Computed values

According to DFT-r2SCAN, NaBa4Sb3O12 in Im-3m has an isochoric specific heat at 298 K of 0.361 J/(g K).
According to DFT-r2SCAN, Li5TaO5 in C2/c has an electron Frohlich coupling of 2.61, an electron polaron binding of 215 meV, an electron polaron mass of 1.3 m_e and a mean longitudinal polar phonon of 79 meV.
According to r²SCAN with HSE06 band edges, a Cr-on-Y substitution in RbYO2 in R-3m has an emission width at 300 K (electron capture at charge +1) of 0.68 eV.
According to r²SCAN+rVV10, RbSiSe3 in P-1 has a nearest neighbours (Si–Se) of 2.20 Å and a nearest neighbours (Rb–Se) of 3.42 Å.
According to DFT-r2SCAN, BaRuAl4 in Pmma has a quadrupole coupling size (Ru) of 59.0 MHz and a highest NQR line (Ru) of 17.7 MHz.
At the r²SCAN+rVV10 level, SnSF2 in P4/nmm shows a net moment of 0.00 μB/atom.
According to DFT-r2SCAN, LaFeSi2 in P-1 has a field gradient Vzz (La) of 2.31 ×10²¹ V/m², a field gradient's asymmetry (La) of 0.86, a quadrupole coupling size (La) of 11.5 MHz, a highest NQR line (La) of 2.27 MHz, a field gradient Vzz (Fe) of -2.82 ×10²¹ V/m² and a field gradient's asymmetry (Fe) of 0.95.
According to DFT-r2SCAN, La3P2Te in Immm has a density of 5.607 g/cm³, a mean distance to the nearest neighbour of 3.008 Å, a lattice constant a of 4.344 Å, a lattice constant b of 6.246 Å, a lattice constant c of 13.24 Å and a mean distance from the Te site to its 6 nearest neighbours of 3.217 Å.
According to DFT-r2SCAN, Dy3CuSnS7 in P63 has a field gradient Vzz (Cu) of 9.70 ×10²¹ V/m², a field gradient's asymmetry (Cu) of 0.00, a quadrupole coupling size (Cu) of 51.6 MHz, a highest NQR line (Cu) of 25.8 MHz, a field gradient Vzz (Sn) of -3.28 ×10²¹ V/m² and a field gradient's asymmetry (Sn) of 0.00.
According to r²SCAN+rVV10, Ba2PtAuAs2 in P-6m2 has a bulk modulus of 69 GPa.
At the DFT-r2SCAN level, Sc2Mn2C3 in C2/m shows an electrons per atom (filled shells, Sc 3d) of 1.8, an electrons per atom (filled shells, Mn 3d) of 5.7, a band centre from the Fermi level (filled shells, Mn 3d) of -2.96 eV, an electrons per atom (filled shells, C 2p) of 3.4 and a band centre from the Fermi level (filled shells, C 2p) of -3.78 eV.
At the DFT-r2SCAN level, a (310) slab of HfNb6Mo2 in C2/m shows a work function of 4.51 eV.
At the DFT-r2SCAN level, the (110) surface of Sr4Ti3IrO12 in P4/m (ending in 2 O over Ti3IrO4, from the bulk band edges) shows a surface electron affinity of 4.97 eV.
According to r²SCAN+rVV10, the tetragonal MgF2(100)/monoclinic MgWO4(010) interface has a work of separation of 0.550 J/m², a shortest distance across of 1.97 Å and an interface dipole of 1.48 eV.
According to DFT-r2SCAN, Bi2AuO5 in P4/ncc has an energy of formation of -0.87 eV/atom.
At the r²SCAN+U+rVV10 and HSE06 level, CoMn2O6 in C2/m shows an electronic permittivity of 7.01, an ionic permittivity of 6.28, a refractive index of 2.65, a birefringence of 1.253, a reflectance below the gap of 0.204 and an electronic polarisability of 14.7 Å³ per formula unit.
At the DFT-HSE06 level, HgZnO2 in R-3m (-2.4% (10-10) biaxial strain, out-of-plane dimension fixed) shows a calculated band gap of 2.43 eV.
At the DFT-r2SCAN level, CaCuZn in Pnma shows a nearest neighbours (Cu–Zn) of 2.55 Å and a nearest neighbours (Ca–Cu) of 3.00 Å.
At the DFT-r2SCAN level, Au2Sb in Cmcm shows a colour CIELAB (L*) of 92, a colour CIELAB (a*) of 0.00, a colour CIELAB (b*) of 2 and a colour CIELAB (C*) of 2.
According to DFT-PBEsol, a (110) slab of HfZrRuRh in F-43m (6.9 Å thick film) has a work function of 4.28 eV.
At the DFT-r2SCAN level, trizinc diantimonide (Zn3Sb2) in R-3c shows a density of states within about 0.2 eV of the Fermi level of 0.064 states/eV per atom and an energy relative to the C2/m structure of 79.18 meV/atom.
At the PET-OMat-S (machine-learned potential) level, SrCuP in P-6m2 shows a bulk modulus of 63 GPa.
According to RPA+ on r²SCAN's orbitals, interstitial H (H_{i}) diffusion in gallium mononitride (GaN) (wurtzite, q = +1) (remark: this method missed its lab check) has a migration barrier (within the (0 0 1) plane) of 1.02 eV.
At the r²SCAN+rVV10 level, Ba2ErCl7 in P21/c shows a bulk over shear modulus of 2.26, a longitudinal sound speed of 3.76 km/s, a transverse sound speed of 1.98 km/s, a mean sound speed of 2.21 km/s, a Debye temperature of 219 K and a minimum lattice thermal conductivity of 0.47 W/(m K).